DFT results

[RPBE] Ti7Rh10Ga3 (Cm, No. 8), (001) facet (remark: on the first side of (001), nearest to Rh): final-state energy EFS for H2 dissociation (adjacent fragments, RPBE) = -0.63 eV